Computed values

SrLa2Se4 (space group Pnma)
functional: r2SCAN+rVV10
effective mass of electrons: 0.69 m_0

chromium zirconium titanium oxide CrZrTiO6 (space group No. 102)
functional: r2SCAN+U
effective mass of electrons: 4.50 m_0

yttrium indium phosphide YIn4P5 (space group No. 119)
functional: DFT-PBEsol
effective mass of electrons: 0.09 m_0

erbium(III) sulfide (space group No. 62)
functional: DFT (r2SCAN)
effective mass of electrons: 0.45 m_0